Simulation summary

## MnPtNi2 in P4/mmm, on the lattice of MnPtPd2
HSE06 results
magnetic moment: 1.63 Bohr magnetons per atom

## GaLiNaI3 in P21/m
r²SCAN+rVV10 results
energy above hull (E_hull): 105 meV/atom
crystal binding energy relative to isolated atoms: 2.67 eV per atom
D_calc: 3.78 g cm⁻³
formation enthalpy with spin-orbit coupling: -0.966 eV per atom

## AlScY in Cmcm
r2SCAN results
resistivity × MFP, worst axis: 37.6 ×10⁻¹⁶ Ω m²

## ordered In0.125Ga0.875N in Cm, vanadium dopant on a Ga site, Wyckoff position 4b at (0.25, 0.25, 0.5)
r²SCAN with HSE06 band edges results
remark: further charges may be stable
no. of unpaired e⁻ (charge +2): 0.00
no. of unpaired e⁻ (charge +1): 1
no. of unpaired e⁻ (charge 0): 2

## Co2YGeP in I4mm
r2SCAN results
Y 4d PDOS at EF (states/eV/Y atom): 0.41
Co 3d PDOS at EF (states/eV/Co atom): 0.58
Ge 4s PDOS at EF (states/eV/Ge atom): 0.028
Ge 4p PDOS at EF (states/eV/Ge atom): 0.20
P 3p PDOS at EF (states/eV/P atom): 0.14

## Sc2VIr5B2 in P4/mbm, neutral B vacancy, B-rich
r2SCAN results
ΔEf: 0.43 eV

## VKBr6 in C2/m
PBEsol+DMFT results
largest paramagnetic-state d-shell local moment at long times: 0.128 Bohr magnetons
largest instantaneous d-electron local moment: 1.658 Bohr magnetons

## Ru2Ca2Si2C in C2/m
r2SCAN results
volume-normalised absorption cross-section of a small spherical particle in water over 400–700 nm: 15 μm²/μm³
volume-normalised absorption cross-section of a small spherical particle in water over 700–1350 nm: 6.8 μm²/μm³